Task: estimate the r2SCAN+U+rVV10 result for monoclinic Br7 Fe2 Tl2 (Cm, #8).
Answer: total magnetic moment per formula unit 1.00 μB

Task: estimate the r2SCAN+U result for Li2NiO2 (P-3m1).
Answer: total spin moment per formula unit 0.00 μB

Q: What does DFT (PBE) give for tetragonal O4 Sr1 W1 (I4_1/amd, #141)?
A: The magnetic moment per formula unit is 0.00 μB.

Q: What does r2SCANh give for CrRu12Ge10As (P3)?
A: The total spin moment is 0.00 μB per formula unit.